First-principles data

With r2SCAN+rVV10, we obtain for Cs2BeHfS4 in Fddd a conventional cell volume of 1960 Å³ and a number of atoms in the cell of 64.
With r2SCAN meta-GGA, we obtain for TmMn2O5 in Pbam a conventional cell volume of 337.9 Å³ and a number of formula units Z of 4.
Calculations on Ca2SeF2 in Fmmm with DFT (PBEsol) yield a conventional cell volume (20 atoms) of 342.5 Å³.
With r2SCAN meta-GGA, we obtain for MgBe2TeO6 in Pc a conventional cell volume (20 atoms) of 198.4 Å³.
With r2SCAN meta-GGA, we obtain for Li2LuYFe2H12 in P-4m2 a conventional cell volume (18 atoms) of 151.2 Å³ and a volume per atom of 8.400 Å³.
Calculations on Ga3NPAs in Imm2 with PET-OMAD-S (machine-learned potential) yield a conventional cell volume of 210.6 Å³ and a number of formula units Z of 2.
With HISS, we obtain for Nb3WMo4 in P4/mmm a conventional cell volume of 129.3 Å³, a number of formula units Z of 1 and a volume per atom of 16.16 Å³.
Calculations on LiLa2Ru in Fm-3m with r2SCAN+rVV10 yield a conventional cell volume of 379.2 Å³ and a number of atoms in the cell of 16.
Calculations on C9H8BrNO in P-1 with MACE-MPA-0+D3(BJ) (machine-learned potential) yield a conventional cell volume (40 atoms) of 427.8 Å³.
Calculations on NaAcTe2 in R-3m with r2SCAN meta-GGA yield a conventional cell volume (hexagonal axes) of 446.2 Å³ and a number of atoms in the cell of 12.
Calculations on BaAu3Ni2 in P6/mmm with SG4 yield a conventional cell volume of 110.7 Å³ and a number of atoms in the cell of 6.
Calculations on Ce4CBr2Cl3 in C2/m with r2SCAN+U yield a conventional cell volume (Z = 2) of 564.2 Å³.
Calculations on Al3O3N in R-3m with r2SCAN meta-GGA yield a conventional cell volume (hexagonal axes) of 380.5 Å³ and a number of formula units Z of 6.
With r2SCAN+SOC, we obtain for Pd3Hg in I4/mmm a conventional cell volume of 128.5 Å³ and a number of formula units Z of 2.
Calculations on Fe2GaP in P2_1 with DFT (PBE) yield a conventional cell volume of 95.13 Å³ and a number of atoms in the cell of 8.
Calculations on SnC2O6 in C222 with DFT-LDA yield a conventional cell volume of 179.6 Å³, a number of atoms in the cell of 18 and a volume per atom of 9.979 Å³.
Calculations on ordered K0.75Na0.25F in Pm-3m with DFT (PBE) yield a conventional cell volume (8 atoms) of 148.3 Å³.
Calculations on NbRu2 in I4/mmm with DFT (PBEsol) yield a conventional cell volume of 89.17 Å³ and a number of atoms in the cell of 6.
With DFT (PBEsol), we obtain for Ba2Zn2BiSbF2 in P4mm a conventional cell volume (Z = 1) of 189.7 Å³.
With CHGNet 0.3.0+D3(BJ) (machine-learned potential), we obtain for MgTa2O6 (magnesium ditantalate) in C2/m a conventional cell volume (Z = 2) of 224.5 Å³ and a volume per atom of 12.47 Å³.
With r2SCAN+U, we obtain for K4MnO4 in P-1 a conventional cell volume (Z = 2) of 327.1 Å³ and a volume per atom of 18.17 Å³.
With r2SCAN meta-GGA, we obtain for Li3LaAs2 in P-3m1 a conventional cell volume (6 atoms) of 115.6 Å³.
With r2SCAN meta-GGA, we obtain for InPbSb in P6_3mc a conventional cell volume of 190.8 Å³ and a number of formula units Z of 2.
With mBEEF, we obtain for K2NiF4-type dicalcium germanate a conventional cell volume (Z = 2) of 165.8 Å³.